Calculated properties

Task: estimate the r2SCAN meta-GGA result for Fe2MnCa8N8 (C2/m).
Answer: bulk modulus 81 GPa